Calculated properties

Within DFT-r2SCAN, SrHo2S4 in Pnma, orthorhombic (at 600 K) is found to have a lattice thermal conductivity κL of an individual 100 nm crystallite along the a axis of 0.68 W/(m·K), an intragrain lattice thermal conductivity along b for a grain size of 100 nm of 1.6 W/(m·K) and a lattice thermal conductivity κL of an individual 100 nm crystallite along the c axis of 0.88 W/(m·K). Au7P10I in P-31m, trigonal (at 600 K) was studied in DFT-r2SCAN, where its lattice thermal conductivity κL of an individual 100 nm crystallite along the a axis equals 0.98 W/(m·K), its intragrain lattice thermal conductivity along b for a grain size of 100 nm equals 0.98 W/(m·K) and its lattice thermal conductivity κL of an individual 100 nm crystallite along the c axis equals 1.7 W/(m·K). Y6CrSi2S14 in P1 (at 300 K) was studied in DFT-r2SCAN, where its lattice thermal conductivity κL of an individual 100 nm crystallite along the a axis equals 1.3 W/(m·K), its intragrain lattice thermal conductivity along b for a grain size of 100 nm equals 1.2 W/(m·K) and its lattice thermal conductivity κL of an individual 100 nm crystallite along the c axis equals 1.2 W/(m·K). Within DFT-r2SCAN, Zn3Ga2Cr12S24 in I-4m2, tetragonal (at 300 K) is found to have a lattice thermal conductivity κL of an individual 100 nm crystallite along the a axis of 6.6 W/(m·K), an intragrain lattice thermal conductivity along b for a grain size of 100 nm of 6.6 W/(m·K) and a lattice thermal conductivity κL of an individual 100 nm crystallite along the c axis of 4.1 W/(m·K). CaMg4S5 in C2/m, monoclinic (at 600 K) was studied in DFT-r2SCAN, where its lattice thermal conductivity κL of an individual 100 nm crystallite along the a axis equals 2.5 W/(m·K), its intragrain lattice thermal conductivity along b for a grain size of 100 nm equals 2.9 W/(m·K) and its lattice thermal conductivity κL of an individual 100 nm crystallite along the c axis equals 2.5 W/(m·K). Within DFT-r2SCAN, Ba4PtTi2O10 in Cmce (at 600 K) is found to have a lattice thermal conductivity κL of an individual 100 nm crystallite along the a axis of 1.4 W/(m·K), an intragrain lattice thermal conductivity along b for a grain size of 100 nm of 0.88 W/(m·K) and a lattice thermal conductivity κL of an individual 100 nm crystallite along the c axis of 1.2 W/(m·K). Li2In2SiS6 in Cc (at 300 K) was studied in DFT-r2SCAN, where its lattice thermal conductivity κL of an individual 100 nm crystallite along the a axis equals 1.4 W/(m·K), its intragrain lattice thermal conductivity along b for a grain size of 100 nm equals 1.0 W/(m·K) and its lattice thermal conductivity κL of an individual 100 nm crystallite along the c axis equals 1.5 W/(m·K). chopinite Mg3(PO4)2 in P21/c (at 300 K) was studied in DFT-r2SCAN, where its lattice thermal conductivity κL of an individual 100 nm crystallite along the a axis equals 4.5 W/(m·K), its intragrain lattice thermal conductivity along b for a grain size of 100 nm equals 6.9 W/(m·K) and its lattice thermal conductivity κL of an individual 100 nm crystallite along the c axis equals 4.8 W/(m·K). GaCrWO6 in P42nm, tetragonal (at 600 K) was studied in r2SCAN+U, where its lattice thermal conductivity κL of an individual 100 nm crystallite along the a axis equals 4.2 W/(m·K), its intragrain lattice thermal conductivity along b for a grain size of 100 nm equals 4.2 W/(m·K) and its lattice thermal conductivity κL of an individual 100 nm crystallite along the c axis equals 3.4 W/(m·K). Cu2BeGeS4 in I-42m, tetragonal (at 600 K) was studied in DFT-r2SCAN, where its lattice thermal conductivity κL of an individual 100 nm crystallite along the a axis equals 2.6 W/(m·K), its intragrain lattice thermal conductivity along b for a grain size of 100 nm equals 2.6 W/(m·K) and its lattice thermal conductivity κL of an individual 100 nm crystallite along the c axis equals 2.0 W/(m·K). Ca2Si5N8 in Cc, monoclinic (at 300 K) was studied in DFT-r2SCAN, where its lattice thermal conductivity κL of an individual 100 nm crystallite along the a axis equals 4.3 W/(m·K), its intragrain lattice thermal conductivity along b for a grain size of 100 nm equals 3.2 W/(m·K) and its lattice thermal conductivity κL of an individual 100 nm crystallite along the c axis equals 4.4 W/(m·K). double perovskite Ca2ScNbO6 (at 600 K) was studied in DFT-r2SCAN, where its lattice thermal conductivity κL of an individual 100 nm crystallite along the a axis equals 2.6 W/(m·K), its intragrain lattice thermal conductivity along b for a grain size of 100 nm equals 2.5 W/(m·K) and its lattice thermal conductivity κL of an individual 100 nm crystallite along the c axis equals 2.6 W/(m·K). Within DFT-r2SCAN, La2Zr2O5S2 in I4/mmm, tetragonal (at 600 K) is found to have a lattice thermal conductivity κL of an individual 100 nm crystallite along the a axis of 3.5 W/(m·K), an intragrain lattice thermal conductivity along b for a grain size of 100 nm of 3.5 W/(m·K) and a lattice thermal conductivity κL of an individual 100 nm crystallite along the c axis of 1.4 W/(m·K). Within DFT-r2SCAN, CuNbO3 in P21/c, monoclinic (at 300 K) is found to have a lattice thermal conductivity κL of an individual 100 nm crystallite along the a axis of 3.2 W/(m·K), an intragrain lattice thermal conductivity along b for a grain size of 100 nm of 3.0 W/(m·K) and a lattice thermal conductivity κL of an individual 100 nm crystallite along the c axis of 2.4 W/(m·K). Within DFT-r2SCAN, olivine-type Mg2GeS4 (at 600 K) is found to have a lattice thermal conductivity κL of an individual 100 nm crystallite along the a axis of 1.3 W/(m·K), an intragrain lattice thermal conductivity along b for a grain size of 100 nm of 1.8 W/(m·K) and a lattice thermal conductivity κL of an individual 100 nm crystallite along the c axis of 2.2 W/(m·K). NiCoF4 in Cmmm, orthorhombic (at 300 K) was studied in r2SCAN+U, where its lattice thermal conductivity κL of an individual 100 nm crystallite along the a axis equals 7.7 W/(m·K), its intragrain lattice thermal conductivity along b for a grain size of 100 nm equals 7.2 W/(m·K) and its lattice thermal conductivity κL of an individual 100 nm crystallite along the c axis equals 14 W/(m·K). ordered Ba0.8Sr0.2F2 in I4/m, tetragonal (at 300 K) was studied in DFT-r2SCAN, where its lattice thermal conductivity κL of an individual 100 nm crystallite along the a axis equals 2.9 W/(m·K), its intragrain lattice thermal conductivity along b for a grain size of 100 nm equals 2.9 W/(m·K) and its lattice thermal conductivity κL of an individual 100 nm crystallite along the c axis equals 3.1 W/(m·K). Within DFT-r2SCAN, SrCdOS in P63mc, hexagonal (at 300 K) is found to have a lattice thermal conductivity κL of an individual 100 nm crystallite along the a axis of 3.7 W/(m·K), an intragrain lattice thermal conductivity along b for a grain size of 100 nm of 3.7 W/(m·K) and a lattice thermal conductivity κL of an individual 100 nm crystallite along the c axis of 2.3 W/(m·K). Within DFT-r2SCAN, Sc2S3 in C2/c (at 300 K) is found to have a lattice thermal conductivity κL of an individual 100 nm crystallite along the a axis of 2.9 W/(m·K), an intragrain lattice thermal conductivity along b for a grain size of 100 nm of 3.2 W/(m·K) and a lattice thermal conductivity κL of an individual 100 nm crystallite along the c axis of 3.9 W/(m·K). CsRbVS3 in C2/m, monoclinic (at 300 K) was studied in r2SCAN+rVV10, where its lattice thermal conductivity κL of an individual 100 nm crystallite along the a axis equals 0.62 W/(m·K), its intragrain lattice thermal conductivity along b for a grain size of 100 nm equals 0.80 W/(m·K) and its lattice thermal conductivity κL of an individual 100 nm crystallite along the c axis equals 0.59 W/(m·K). Y2TeSe2 in Immm, orthorhombic (at 600 K) was studied in r2SCAN+rVV10, where its lattice thermal conductivity κL of an individual 100 nm crystallite along the a axis equals 2.0 W/(m·K), its intragrain lattice thermal conductivity along b for a grain size of 100 nm equals 2.2 W/(m·K) and its lattice thermal conductivity κL of an individual 100 nm crystallite along the c axis equals 1.0 W/(m·K). K4BeAs2 in R-3m, rhombohedral (at 300 K) was studied in r2SCAN+rVV10, where its lattice thermal conductivity κL of an individual 100 nm crystallite along the a axis equals 1.2 W/(m·K), its intragrain lattice thermal conductivity along b for a grain size of 100 nm equals 1.2 W/(m·K) and its lattice thermal conductivity κL of an individual 100 nm crystallite along the c axis equals 0.96 W/(m·K). Within DFT-r2SCAN, Sr2BiIn3O8 in R3m (at 600 K) is found to have a lattice thermal conductivity κL of an individual 100 nm crystallite along the a axis of 1.9 W/(m·K), an intragrain lattice thermal conductivity along b for a grain size of 100 nm of 1.9 W/(m·K) and a lattice thermal conductivity κL of an individual 100 nm crystallite along the c axis of 1.5 W/(m·K). Within DFT-r2SCAN, La6RhO12 in R-3, rhombohedral (at 600 K) is found to have a lattice thermal conductivity κL of an individual 100 nm crystallite along the a axis of 1.6 W/(m·K), an intragrain lattice thermal conductivity along b for a grain size of 100 nm of 1.6 W/(m·K) and a lattice thermal conductivity κL of an individual 100 nm crystallite along the c axis of 1.8 W/(m·K). Within DFT-r2SCAN, AgScSnS4 in Imma, orthorhombic (at 600 K) is found to have a lattice thermal conductivity κL of an individual 100 nm crystallite along the a axis of 1.0 W/(m·K), an intragrain lattice thermal conductivity along b for a grain size of 100 nm of 0.93 W/(m·K) and a lattice thermal conductivity κL of an individual 100 nm crystallite along the c axis of 0.82 W/(m·K). Within DFT-r2SCAN, Ba2MgF6 in P-3m1, trigonal (at 300 K) is found to have a lattice thermal conductivity κL of an individual 100 nm crystallite along the a axis of 1.9 W/(m·K), an intragrain lattice thermal conductivity along b for a grain size of 100 nm of 1.9 W/(m·K) and a lattice thermal conductivity κL of an individual 100 nm crystallite along the c axis of 2.1 W/(m·K). Within DFT-r2SCAN, SrSeO4 in P21/c (at 300 K) is found to have a lattice thermal conductivity κL of an individual 100 nm crystallite along the a axis of 1.6 W/(m·K), an intragrain lattice thermal conductivity along b for a grain size of 100 nm of 1.3 W/(m·K) and a lattice thermal conductivity κL of an individual 100 nm crystallite along the c axis of 1.4 W/(m·K). Within r2SCAN+U, Ba4Mn3TiO12 in R-3m, rhombohedral (at 300 K) is found to have a lattice thermal conductivity κL of an individual 100 nm crystallite along the a axis of 3.3 W/(m·K), an intragrain lattice thermal conductivity along b for a grain size of 100 nm of 3.3 W/(m·K) and a lattice thermal conductivity κL of an individual 100 nm crystallite along the c axis of 4.3 W/(m·K). NiAs-type titanium monosulfide (at 600 K) was studied in DFT-r2SCAN (remark: metallic, and in good metals electrons carry most of the heat; by r2SCAN, their part is 14 W/(m K) at 300 K; the lattice part leaves out scattering by electrons, so may be too high), where its lattice thermal conductivity κL of an individual 100 nm crystallite along the a axis equals 6.7 W/(m·K), its intragrain lattice thermal conductivity along b for a grain size of 100 nm equals 6.7 W/(m·K) and its lattice thermal conductivity κL of an individual 100 nm crystallite along the c axis equals 12 W/(m·K). BaHfGe2O7 in C2, monoclinic (at 600 K) was studied in DFT-r2SCAN, where its lattice thermal conductivity κL of an individual 100 nm crystallite along the a axis equals 2.1 W/(m·K), its intragrain lattice thermal conductivity along b for a grain size of 100 nm equals 1.3 W/(m·K) and its lattice thermal conductivity κL of an individual 100 nm crystallite along the c axis equals 2.1 W/(m·K). Within DFT-r2SCAN, MgHfN2 in R-3m, rhombohedral (at 600 K) is found to have a lattice thermal conductivity κL of an individual 100 nm crystallite along the a axis of 7.2 W/(m·K), an intragrain lattice thermal conductivity along b for a grain size of 100 nm of 7.2 W/(m·K) and a lattice thermal conductivity κL of an individual 100 nm crystallite along the c axis of 3.2 W/(m·K). Within DFT-r2SCAN, LiNdTiO4 in P4/nmm, tetragonal (at 600 K) is found to have a lattice thermal conductivity κL of an individual 100 nm crystallite along the a axis of 3.2 W/(m·K), an intragrain lattice thermal conductivity along b for a grain size of 100 nm of 3.2 W/(m·K) and a lattice thermal conductivity κL of an individual 100 nm crystallite along the c axis of 2.2 W/(m·K).